Calculated properties

| compound | symmetry | theory | remark | calculated absorption onset energy minus bandgap [eV] | direct-transition absorption onset at α = 10 × 10⁴ cm⁻¹ [eV] | α_dir(589 nm) [per μm] | maximum theoretical PV efficiency for a 0.5-micrometer-thick absorber (direct absorption only) [%] |
|---|---|---|---|---|---|---|---|
| LiLa2MoO6 | P21/c | r2SCAN+U shifted to the HSE06 gap | - | 0.12 | 3.83 | 5.5 | 14.4 |
| RbTl2TaBr8 | P2/m | r2SCAN+rVV10 shifted to the HSE06 gap | - | 0.06 | 1.97 | 15 | 26.6 |
| monoclinic AsCuKRb | No. 11 | r2SCAN+rVV10 shifted to the HSE06 gap | - | 0.34 | 2.45 | 0.40 | 18.1 |
| monoclinic PaSe₆Tl₂Tm₂ | No. 12 | r2SCAN+rVV10 shifted to the HSE06 gap | 4f levels left out | 0.06 | 4.29 | 0.00 | 12.9 |
| monoclinic AsBa₆Bi₃ | No. 14 | r2SCAN shifted to the HSE06 gap with spin–orbit coupling | - | 0.26 | 1.50 | 31 | 20.5 |
| Rb3Bi5Cu2S10 | Pnnm | r2SCAN shifted to the HSE06 gap with spin–orbit coupling | - | 0.04 | 2.18 | 5.1 | 30.4 |
| tetragonal Ba₂Ca₂SSb₂ | No. 139 | r2SCAN+rVV10 shifted to the HSE06 gap | - | 0.02 | 2.07 | 10 | 31.4 |
| tetragonal Ca₅PoSe₄ | No. 87 | r2SCAN shifted to the HSE06 gap with spin–orbit coupling | - | 0.56 | 3.72 | 0.00 | 5.5 |
| monoclinic AgC₂O₆Pb | No. 15 | r2SCAN shifted to the HSE06 gap | - | 0.15 | 1.49 | 29 | 28.2 |
| orthorhombic Al₂Po₃ | No. 44 | r2SCAN shifted to the HSE06 gap with spin–orbit coupling | - | 0.28 | 1.85 | 18 | 7.1 |
| monoclinic Au₂Bi₂Rb₃Tl | No. 6 | r2SCAN+rVV10 shifted to the HSE06 gap | - | 0.99 | 1.37 | 35 | 0.6 |
| orthorhombic AsLi₂Rb | No. 59 | r2SCAN+rVV10 shifted to the HSE06 gap | - | 0.54 | 2.59 | 2.8 | 22.0 |
| orthorhombic RbTe₃TmZn | No. 63 | r2SCAN+rVV10 shifted to the HSE06 gap | 4f levels left out | 0.26 | 2.95 | 0.00 | 13.7 |
| monoclinic Cu₂Mn₂O₇ | No. 15 | r2SCAN+U shifted to the HSE06 gap | - | 0.07 | 2.94 | 0.00 | 10.9 |
| orthorhombic cobalt diarsenide | No. 61 | r2SCAN shifted to the HSE06 gap | - | 0.30 | 1.46 | 37 | 24.6 |
| orthorhombic BaHfSe₃ | No. 63 | r2SCAN+rVV10 shifted to the HSE06 gap | - | 0.62 | 2.19 | 8.1 | 15.8 |
| orthorhombic As₄Be₃K₂Si | No. 21 | r2SCAN shifted to the HSE06 gap | - | 0.08 | 3.45 | 2.2 | 27.3 |
| monoclinic As₂BaIn₂ | No. 10 | r2SCAN+rVV10 shifted to the HSE06 gap | - | 0.35 | 1.99 | 14 | 18.6 |
| orthorhombic BiNSr₄Te | No. 63 | r2SCAN+rVV10 shifted to the HSE06 gap | - | 0.55 | 2.48 | 5.3 | 20.5 |
| rhombohedral Cl₂FrI | No. 166 | r2SCAN+rVV10 shifted to the HSE06 gap | - | 0.35 | 5.09 | 0.00 | 0.7 |
| monoclinic potassium tetraiodoaurate | No. 14 | r2SCAN+rVV10 shifted to the HSE06 gap | - | 0.30 | 1.51 | 30 | 23.6 |
| monoclinic Cm₄VO₄Se₄ | No. 12 | r2SCAN shifted to the HSE06 gap | - | 0.07 | 2.01 | 7.4 | 24.1 |
| hexagonal zirconium disulfide | No. 186 | r2SCAN+rVV10 shifted to the HSE06 gap | - | 0.76 | 2.65 | 0.00 | 8.0 |
| orthorhombic copper antimony ditelluride | No. 62 | r2SCAN+rVV10 shifted to the HSE06 gap | - | 0.32 | 1.30 | 56 | 19.6 |